Simulation summary

compound, space group, method, "electrons per atom (filled shells, O 2p)", "band centre from the valence band top (filled shells, O 2p) [eV]"
Bi₂ZnO₄ (bismuth zinc oxide), P4₂/mbc, r²SCAN, 5.1, -2.52